Simulation summary

Compound  Symmetry  Method  Remark  E_form [eV atom⁻¹]
BaGe  #141  r2SCAN  -  -0.7
Rb2BiPuSe4  #10  r2SCAN+rVV10  -  -1.4
Rh2Pt5  C2/m  r2SCAN  -  0.0
AuAsS4  #2  r2SCAN+D3(BJ)  -  -0.1
B3 BeSe  -  N12  doubtful: it includes the strain energy of another functional's geometry  -0.7
La6YIn  #123  r2SCAN  -  -0.2
CoNi2B3  #63  r2SCAN  -  -0.3
TlYTe2  #160  LDA  -  -1.1